Crystal  Space group  Theory  Result
manganese platinum selenide MnPt3Se8  R-3m  r2SCAN+rVV10  hole effective mass m_h* in the (001) plane 1.7 mₑ; effective hole mass along the crystallographic c axis 0.48 mₑ
BaSrPuO6  P312  r2SCAN  hole effective mass m_h* in the (001) plane 17 mₑ; effective hole mass along the crystallographic c axis 2.0 mₑ
calcium iridium oxide Ca2Ir3O8  C2/m  r2SCAN  hole eff. mass (b direction) 2.1 mₑ; hole effective mass at 3° from the c axis 8.1 mₑ; effective mass of holes at 3° to the bc-plane normal 17 mₑ
LiMnBr3  P21/m  r2SCAN+U+rVV10  hole mass along an axis tilted 7° from [101] 1.3 mₑ; hole eff. mass (b direction) 3.0 mₑ; hole mass along an axis tilted 25° from [10−1] 7.1 mₑ
Na3UGe2Te6  C2/m  r2SCAN+rVV10  hole mass along the a-axis 0.59 mₑ; hole eff. mass (b direction) 0.78 mₑ; out-of-plane hole effective mass (⊥ ab) 2.6 mₑ
lithium osmium oxide Li5OsO5  C2/m  r2SCAN  effective hole mass along a direction tilted 4° from the normal to the a–b plane 4.2 mₑ; hole effective mass m_h* at 4° from [100] 7.0 mₑ; hole eff. mass (b direction) 8.4 mₑ
SrCeVO4  I4mm  r2SCAN+U  hole effective mass m_h* in the (001) plane 24 mₑ
strontium cobalt niobium oxide Sr3Co2NbO9  C2  r2SCAN+U  hole mass along an axis tilted 12° from [10−1] 0.44 mₑ; hole eff. mass (b direction) 1.4 mₑ; hole mass along an axis tilted 7° from [101] 4.3 mₑ
Ac2SeF4  R-3m  r2SCAN  hole effective mass m_h* in the (001) plane 1.2 mₑ
sodium iridium chloride NaIrCl4  C2/m  r2SCAN+rVV10  hole eff. mass (b direction) 1.9 mₑ; hole effective mass at 5° from the c axis 2.5 mₑ; effective mass of holes at 5° to the bc-plane normal 9.1 mₑ
Ca4Bi2O  I4/mmm  r2SCAN+rVV10  hole effective mass m_h* in the (001) plane 0.30 mₑ; effective hole mass along the crystallographic c axis 0.63 mₑ
strontium zirconium oxide SrZrO3  C2/m  r2SCAN  hole effective mass at 6° from the c axis 2.3 mₑ; effective mass of holes at 6° to the bc-plane normal 7.4 mₑ; hole eff. mass (b direction) 9.1 mₑ
ZrGeTe4  Cmc2_1  r2SCAN+rVV10  effective hole mass along the crystallographic c axis 0.31 mₑ; hole eff. mass (b direction) 0.60 mₑ; hole mass along the a-axis 0.84 mₑ
rubidium aluminum phosphide Rb3AlP2  Ibam  r2SCAN+rVV10  hole mass along the a-axis 0.66 mₑ; effective hole mass along the crystallographic c axis 0.71 mₑ; hole eff. mass (b direction) 6.0 mₑ
MnGe2F6  P2_1/c  r2SCAN+U  hole eff. mass (b direction) 3.8 mₑ; hole mass along the a-axis 3.9 mₑ
C14H15NOS  Pc  r2SCAN+rVV10  effective hole mass along a direction tilted 12° from the normal to the a–b plane 3.5 mₑ; hole effective mass m_h* at 12° from [100] 8.1 mₑ; hole eff. mass (b direction) 20 mₑ
Ba4LuSbO8  Cmmm  r2SCAN  hole eff. mass (b direction) 2.1 mₑ; hole mass along the a-axis 11 mₑ; effective hole mass along the crystallographic c axis 12 mₑ
potassium cobalt selenide K6CoSe4  P6_3mc  r2SCAN+rVV10  effective hole mass along the crystallographic c axis 9.0 mₑ
Al2(HPO3)3  P63/m  r2SCAN  hole effective mass m_h* in the (001) plane 29 mₑ; effective hole mass along the crystallographic c axis 3.4 mₑ
LiTl2AgSe2  Ibam  r2SCAN+rVV10  effective hole mass along the crystallographic c axis 0.33 mₑ; hole eff. mass (b direction) 1.3 mₑ; hole mass along the a-axis 1.5 mₑ
radium niobium oxide RaNb2O6  P2_1/c  r2SCAN  hole effective mass along a* 1.0 mₑ; effective hole mass along the crystallographic c axis 5.5 mₑ; hole eff. mass (b direction) 11 mₑ
cesium europium oxide CsEuO2  P6_3/mmc  r2SCAN  hole effective mass m_h* in the (001) plane 1.6 mₑ
Cs2Li2B2P4O15  P-1  r2SCAN  hole effective mass m_h* at 10° from [010] 19 mₑ; hole effective mass m_h* at 14° from [100] 23 mₑ
CsCu2IBrCl  P2_1/m  r2SCAN+rVV10  hole effective mass at 2° from the c axis 1.2 mₑ; hole eff. mass (b direction) 2.7 mₑ; effective mass of holes at 2° to the bc-plane normal 30 mₑ